Simulation summary

Within mBJ, AuAlSnSe4 [I-4, no. 82] is found to have a calculated band gap of 1.30 eV.
RaN [C2/m, no. 12] was studied in r2SCAN+rVV10, where its calculated smallest valence-to-conduction band separation at the same k-point equals 0.57 eV and its calculated electronic band gap E_g with SOC included equals 0.55 eV.